Computed values

According to r2SCAN, Sr3Rh3As2 in Pnma has an average partial charge on strontium by Bader partitioning of 1.31 e, an average partial charge on rhodium by Bader partitioning of -0.90 e and an average partial charge on arsenic by Bader partitioning of -0.62 e.